DFT results

1. HgVF6 (R-3): r2SCAN effective mass of holes in the c direction 46 m₀
2. CaI2 on PtSeS: r2SCAN+rVV10 interfacial binding energy (Eb) 10.3 meV/Å^2, interlayer spacing 3.59 Å, interface dipole -0.132 eV
3. 6H-Ba3Cr2MoO9: r2SCAN+U hole effective mass in the ab plane 5.9 m₀
4. ordered CdSe0.25S0.75 (R3m), Se vacancy (V_Se): r2SCAN+rVV10 with HSE06 band edges (remark: further charges may be stable) (+2/0) transition level above the valence band 0.67 eV, (+2/0) transition level below the conduction band 1.04 eV
5. BaTm2NiO5 (Immm), evaluated at temperature T = 300 K: r2SCAN+U lattice thermal conductivity along the a axis within a single 100 nm grain 3.2 W m-1 K-1, phonon thermal conductivity in the b direction inside one 100 nm grain 3.1 W m-1 K-1, lattice thermal conductivity along the c axis within a single 100 nm grain 2.2 W m-1 K-1
6. Ir2Ni3 (I4/mmm): PET-OMat-S (machine-learned potential) average volume per atom 12.4 Å3/atom
7. RbFe(SO4)2 (C2/m): HSE06 computed direct band gap 3.69 eV
8. MgNi2O4 (Pmmn): r2SCAN+U ⟨V_Bader⟩(Mg) 5.1 Å^3, ⟨V_Bader⟩(Ni) 7.4 Å^3, ⟨V_Bader⟩(O) 12.5 Å^3
9. Co2Se3 (P2_1/m), +1% uniaxial deformation along [001], cell otherwise fixed: AM05 mean density of states in a window of roughly ±0.2 eV centred on EF 0.756 states/eV per atom
10. inverse perovskite Nd3InN: r2SCAN (remark: metallic, and in good metals electrons carry most of the heat) electronic contribution to the thermal conductivity at 300 K (Wiedemann–Franz law) 24 W m-1 K-1, bulk/shear modulus ratio 1.42, vl 4.62 km/s, sound velocity vT (shear mode) 2.78 km/s, average sound speed v_avg 3.08 km/s, θ_Debye 312 K, minimum lattice thermal conductivity 0.66 W m-1 K-1
11. double perovskite Bi2NiMnO6 (P2_1/c): r2SCAN+U ⟨V_Bader⟩(Bi) 16.2 Å^3, ⟨V_Bader⟩(Ni) 8.5 Å^3, ⟨V_Bader⟩(Mn) 6.7 Å^3, ⟨V_Bader⟩(O) 11.4 Å^3
12. BaMo2TeO9 (P21), holes: r2SCAN + spin-orbit coupling (remark: The holes are so heavy that they may hop rather than move in bands, which the calculation assumes) max. power factor/τ (T = 300 K) 6.8 ×10¹⁰ W/(m K² s)
13. Sr2MgAg3As4 (P-4m2): r2SCAN minimum Ag–As interatomic distance 2.57 Å, minimum Mg–As interatomic distance 2.73 Å, minimum Sr–Ag interatomic distance 3.39 Å
14. (01-12)-oriented ordered Zr0.75Ti0.25N surface (R-3m), half a plane of N termination above half a plane of Zr, half a plane of N and ZrTi: r2SCAN work function Φ 3.51 eV
15. Ca2Zn3Al6 (P-62m): r2SCAN 3d orbital population per Zn atom (occupied states) 9.9, band center ε_3d − EF of occupied Zn states -7.69 eV, 3p orbital population per Al atom (occupied states) 2.7, band center ε_3p − EF of occupied Al states -3.08 eV
16. Fe9Ti7O24 (P1): r2SCAN+U density-of-states mass of conduction electrons 14 m₀, electron effective density of states (Nc) at 300 K 1.3e+21 per cm³, energy distance to the next-lowest conduction band with the same spin orientation 0.05 eV, ΔE from CBM to opposite-spin CBM 0.46 eV, effective hole mass 32 m₀, effective hole mass for density of states calculations 9.0 m₀
17. Sc2PdAu (Fm-3m): r2SCAN (remark: metallic, and in good metals electrons carry most of the heat) bulk/shear modulus ratio 3.29, vl 4.38 km/s, sound velocity vT (shear mode) 2.04 km/s, average sound speed v_avg 2.29 km/s, θ_Debye 257 K, minimum lattice thermal conductivity 0.67 W m-1 K-1
18. HfPdMnGa (F-43m): r2SCAN average volume per atom 14.9 Å3/atom
19. Hf2V3Ga4 (P21/c): r2SCAN mean net atomic charge of Hf from Bader analysis 1.38 e, mean net atomic charge of V from Bader analysis 0.74 e, mean net atomic charge of Ga from Bader analysis -1.24 e
20. MnPt4Cu3 (I4/mmm): r2SCAN 3d orbital population per Mn atom (occupied states) 5.5, band center ε_3d − EF of occupied Mn states -2.92 eV, 5d orbital population per Pt atom (occupied states) 9.1, band center ε_5d − EF of occupied Pt states -3.16 eV, 3d orbital population per Cu atom (occupied states) 9.7, band center ε_3d − EF of occupied Cu states -2.39 eV
21. SrMg (Pm-3m): r2SCAN energy below which phonons contribute half of the electrical resistivity at 77 K 11 meV
22. AuIrF6 (P-1): HSE06 computed electronic band gap 1.62 eV
23. Cs2Rb3ReO6 (C2/m): r2SCAN + spin-orbit coupling VB spin splitting 0.00 meV, valence-band spin-splitting coefficient α 0.00 eV Å, conduction-electron spin splitting 0.00 meV, spin-splitting parameter α of the conduction band 0.00 eV Å
24. glassy Al42.86O42.86N14.29, O vacancy (V_O), mean of the individual site values: HSE06 (remark: this method failed its lab check in oxides; a learned potential made the glass) effective correlation energy U_eff at q = +1 -0.89 eV, effective correlation energy U_eff at q = 0 2.18 eV, effective correlation energy U_eff at q = -1 -0.14 eV